When NaSnSbTe3 (space group P3m1, trigonal) is calculated with G₀W₀@r²SCAN, the calculated difference between the direct and fundamental G0W0 band gaps without excitonic effects is 0.00 eV.

We ran G₀W₀@r²SCAN on In4Te3S (space group P6_3mc, hexagonal) and found that its calculated difference between the direct and fundamental G0W0 band gaps without excitonic effects is 0.00 eV.

We ran G₀W₀@r²SCAN on TiSn2O6 (space group Pbcn) and found that its calculated difference between the direct and fundamental G0W0 band gaps without excitonic effects is 0.00 eV.